Simulation summary

r²SCAN predicts that Pd₅Pt₄Au [P4/mmm, No. 123] has an absorptive part ε2 of the interband dielectric function averaged from 800 to 2500 nm of 53.
r²SCAN gives SrInGe [C2/m, No. 12] an absorptive part ε2 of the interband dielectric function averaged from 800 to 2500 nm of 14.
r²SCAN predicts that Cr₂CoRu [Pmmm, No. 47] has an absorptive part ε2 of the interband dielectric function averaged from 800 to 2500 nm of 36.
r²SCAN gives PdPtZn [Cmcm, No. 63] an absorptive part ε2 of the interband dielectric function averaged from 800 to 2500 nm of 22.
r²SCAN predicts that HfCo₂B₂ [I4/mmm, No. 139] has an absorptive part ε2 of the interband dielectric function averaged from 800 to 2500 nm of 19.
r²SCAN gives CaLaAgSi₃ [Fmmm, No. 69] an absorptive part ε2 of the interband dielectric function averaged from 800 to 2500 nm of 17.
r2SCAN+rVV10 gives Sn₅PSe₄ [I4/mmm, No. 139] an absorptive part ε2 of the interband dielectric function averaged from 800 to 2500 nm of 20.
r²SCAN predicts that Hf₃GaCN [P-3m1, No. 164] has an absorptive part ε2 of the interband dielectric function averaged from 800 to 2500 nm of 34.
r²SCAN gives La₂ScPd₃Ge₄ [P-4m2, No. 115] an absorptive part ε2 of the interband dielectric function averaged from 800 to 2500 nm of 27.
r²SCAN predicts that LaCuGe [P-6m2, No. 187] has an absorptive part ε2 of the interband dielectric function averaged from 800 to 2500 nm of 25.
r²SCAN predicts that Y₃InC₃ [Pmma, No. 51] has an absorptive part ε2 of the interband dielectric function averaged from 800 to 2500 nm of 18.
r²SCAN predicts that Zr₅Sn₃B [P6₃/mcm, No. 193] has an absorptive part ε2 of the interband dielectric function averaged from 800 to 2500 nm of 23.